C16H6O8Pb2 [C2/m] / r2SCAN+rVV10 / average Pb Bader charge 1.48 e / average H Bader charge 0.07 e / average C Bader charge 0.42 e / average O Bader charge -1.26 e
Ta$_{5}$W [P4/mmm, No. 123] / r²SCAN / average Ta Bader charge 0.16 e / average W Bader charge -0.78 e
CuFeAsO$_{6}$ [C2/c, No. 15] / r2SCAN+U / average Cu Bader charge 1.37 e / average Fe Bader charge 1.99 e / average As Bader charge 2.89 e / average O Bader charge -1.04 e
Ba$_{3}$Lu$_{2}$UO$_{9}$ [P$\bar{3}$m1, No. 164] / r²SCAN / average Ba Bader charge 1.59 e / average Lu Bader charge 2.16 e / average U Bader charge 2.93 e / average O Bader charge -1.34 e
As2 Nd1 Pd2 [No. 139] / r²SCAN / average Nd Bader charge 1.64 e / average Pd Bader charge -0.36 e / average As Bader charge -0.47 e
Zn$_{2}$Ga$_{4}$Al [R$\bar{3}$m, No. 166] / r²SCAN / average Zn Bader charge 0.03 e / average Ga Bader charge -0.11 e / average Al Bader charge 0.39 e
La6IrSn2 [P-62m] / r²SCAN / average La Bader charge 1.02 e / average Ir Bader charge -2.37 e / average Sn Bader charge -1.88 e
K$_{2}$MoOCl$_{5}$ [Pnma, No. 62] / r2SCAN+U+rVV10 / average K Bader charge 0.88 e / average Mo Bader charge 2.28 e / average O Bader charge -0.74 e / average Cl Bader charge -0.66 e
Ir$_{2}$B$_{3}$ [C2/m, No. 12] / r²SCAN / average Ir Bader charge -0.44 e / average B Bader charge 0.29 e
Mn$_{2}$Al$_{5}$ [P6$_{3}$/mmc, No. 194] / r²SCAN / average Mn Bader charge -2.08 e / average Al Bader charge 0.83 e
Hf$_{2}$TiAgC [P4/mmm, No. 123] / r²SCAN / average Hf Bader charge 1.53 e / average Ti Bader charge 1.33 e / average Ag Bader charge -1.94 e / average C Bader charge -2.46 e
YTiCo [P4/nmm, No. 129] / r²SCAN / average Y Bader charge 1.36 e / average Ti Bader charge 0.98 e / average Co Bader charge -2.33 e